Computed values

When Cs2Cd3Te4 [Ibam] is calculated with r2SCAN+rVV10, the total magnetic moment is 0.00 μB per formula unit.